Crystal & Space group & System & Functional & Remark & Result & experiment \\
\hline
Al$_{2}$Te$_{5}$ & I4/m, #87 & - & HSE06 + SOC & - & intrinsic electron or hole concentration at 900 K 1e+16 per cm³ & - \\
YCu$_{4}$Ga & Cmmm, #65 & - & rMS-RPBEl & - & mean atomic volume 15.1 Å^3/atom & - \\
C11H13NO3 & P-1 & - & r2SCAN+rVV10 & - & hole effective mass m$_{h}$* at 29° to the [111] axis 6.1 m_e; hole effective mass m$_{h}$* at 17° to the [1−1−1] axis 11 m_e & - \\
RhPt$_{2}$Bi$_{4}$ & C2/m, #12 & - & r²SCAN & - & width of the hyperbolic region 0.00 eV; ⟨ε$_{2}$^inter⟩ (800–2500 nm) 52 & - \\
AuGaTe$_{2}$ & Ibam, #72 & - & HSE06 & - & calculated smallest direct band-gap energy E$_{g}$,dir 0.34 eV; calculated fundamental gap including spin–orbit effects 0.29 eV; calculated SOC-corrected minimum direct gap 0.29 eV & - \\
MnAu$_{6}$Zn & C2/m, #12 & - & r²SCAN & - & ΔE$_{f}$ -0.17 eV per atom & - \\
Sc$_{2}$AgC & R-3m, #166 & - & r²SCAN & - & PDOS(E$_{F}$) of scandium 3d orbitals per eV per atom of Sc 0.46; PDOS(E$_{F}$) of silver 4d orbitals per eV per atom of Ag 0.044; PDOS(E$_{F}$) of carbon 2p orbitals per eV per atom of C 0.11 & - \\
OsBr2Cl2 & Cmmm & - & r2SCAN+rVV10 & - & electron density-of-states effective mass 2.8 m_e; conduction band effective density of states N$_{c}$ at 300 K 1.2e+20 per cm³; energy of the next same-spin conduction band above the lowest conduction band 0.09 eV; hole effective mass 1.4 m_e; hole DOS mass m$_{dh}$ 4.0 m_e; valence-band effective DOS at 300 K 2e+20 per cm³ & - \\
LaCo$_{2}$SnSi & I4mm, #107 & - & HSE06 & - & lowest zone-center optical phonon frequency (negative if imaginary) 132.0 cm⁻¹ & - \\
α-cuprous azide & - & on the r2SCAN structure & HSE06 with spin-orbit coupling & - & calculated smallest direct band-gap energy E$_{g}$,dir 2.35 eV & band gap 4.17 eV \\
CaLaYAg & P4mm, #99 & - & r²SCAN & - & mean atomic volume 31.5 Å^3/atom & - \\
Ca$_{2}$Ti$_{2}$O$_{5}$Br$_{2}$ & I4/mmm, #139 & - & r2SCAN+rVV10 & - & net spin moment 0.00 μB per atom & - \\
(100)-oriented LaCo$_{2}$AsN surface & Cmcm, #63 & 7.5 Å film & GGA-PBEsol & - & γ$_{surf}$ 1.58 J m⁻² & - \\
CaLaIn$_{4}$ & F-43m, #216 & - & r²SCAN & - & ΔE$_{f}$ -0.53 eV per atom & - \\
NaYRuH$_{6}$ & F-43m, #216 & ruthenium self-interstitial, in the growth that favours it most & r2SCAN with HSE06 band edges & further charges may be stable & E$_{form}$ (E$_{F}$ at midgap) 0.46 eV & - \\
Ni$_{4}$Pt$_{2}$Ge & P1, #1 & - & r²SCAN & - & density of states at the Fermi energy including spin-orbit interaction 1.01 per eV per atom & - \\